Task: estimate the r2SCAN result for HfRh3 (Pm-3m).
Answer: rms vibrational amplitude of hafnium along a single axis at T = 0 K 0.030 angstrom and rms vibrational amplitude of rhodium along a single axis at T = 0 K 0.033 angstrom

Q: What does r2SCAN give for TbS$_2$ (No. 14)?
A: The rms vibrational amplitude of terbium along a single axis at T = 0 K is 0.034 angstrom and the rms vibrational amplitude of sulfur along a single axis at T = 0 K is 0.050 angstrom.

Q: What does r²SCAN+rVV10 give for CrAsSe$_3$ (No. 62)?
A: The rms vibrational amplitude of chromium along a single axis at T = 0 K is 0.043 angstrom, the rms vibrational amplitude of arsenic along a single axis at T = 0 K is 0.048 angstrom and the rms vibrational amplitude of selenium along a single axis at T = 0 K is 0.043 angstrom.

Q: What does r2SCAN give for Zr5NiSb3 (P63/mcm)?
A: The rms vibrational amplitude of zirconium along a single axis at T = 0 K is 0.036 angstrom, the rms vibrational amplitude of nickel along a single axis at T = 0 K is 0.046 angstrom and the rms vibrational amplitude of antimony along a single axis at T = 0 K is 0.034 angstrom.